DFT results

FeMn2Pt9 (P4/mmm) was studied in r2SCAN, where its NN Fe–Pt separation equals 2.74 Å, its nearest-neighbour Pt–Pt distance equals 2.74 Å and its NN Mn–Pt separation equals 2.76 Å. Within r2SCAN, Ba2HfIrO6 (R-3m) is found to have a NN Ir–O separation of 2.00 Å, a NN Hf–O separation of 2.01 Å and a NN Ba–O separation of 2.81 Å. HoLiO2 (P2_1/c) was studied in r2SCAN, where its NN Li–O separation equals 1.89 Å and its NN Ho–O separation equals 2.19 Å. Within r2SCAN, Al4Au3La2Ni (P-4m2) is found to have a NN Au–Al separation of 2.52 Å, a NN Ni–Al separation of 2.52 Å and a NN La–Au separation of 3.35 Å.